DFT results

## ZnRu2V [P4/mmm]
r2SCAN results
formation energy: -0.30 eV/atom

## ordered In0.75Al0.25P0.5Sb0.25As0.25 [Cm]
r2SCAN results
formation energy: -0.36 eV/atom

## Ni2CaSb2 [I4/mmm]
BEEF-vdW results
formation energy: -0.45 eV/atom

## MnP-type VS
r2SCAN results
formation energy: -1.04 eV/atom
experiment: VS (phase not stated): formation enthalpy = -45 kcal/mol (298 K)

## V5RbTe8 [C2/m]
r2SCAN+rVV10 results
formation energy: -0.65 eV/atom

## ilmenite-type BiNaO3
PBEsol results
formation energy: -1.21 eV/atom

## WTi5C2 [Pm]
PBEsol results
formation energy: -0.42 eV/atom

## Ga5CuRh6 [Cmmm]
r2SCAN results
formation energy: -0.67 eV/atom